Compound	Space group	Functional	Result
K3Pr4CuPd24O32	#44	DFT (PBEsol)	unit cell volume 1556 Å³; number of atoms in the cell 128
Co3Ge	P63/mmc	r2SCAN+rVV10	unit cell volume 89.28 Å³; number of atoms in the cell 8; volume per atom 11.16 Å³
HgMgSeTe	#160	PET-MAD-S 1.6+D3(BJ) (machine-learned potential)	unit cell volume (hexagonal axes) 366.5 Å³; number of formula units Z 3
NaFePtO4	Pmc21	r2SCAN+U	unit cell volume (28 atoms) 301.3 Å³
Na5ICl4	#87	r2SCAN meta-GGA	unit cell volume (20 atoms) 490.8 Å³
rock-salt TiC	#225	RPBE+SOC	volume of the unit cell 82.93 Å³; number of atoms in the cell 8; volume per atom 10.37 Å³
CaZrTeO6	#149	r2SCAN meta-GGA	volume of the conventional unit cell (9 atoms) 123.4 Å³; volume per atom 13.71 Å³
CaZnOS	#186	DFT (PBEsol)	unit cell volume 135.3 Å³; number of atoms in the cell 8